Computed values

LDA gives MnCoIrSn (Pmmm) a unit cell volume of 55.28 Å³ and a number of formula units Z of 1. r2SCAN+rVV10 predicts that CoC5H5O4NS·3H2O (P21) has a unit cell volume of 463.8 Å³ and a number of formula units Z of 2.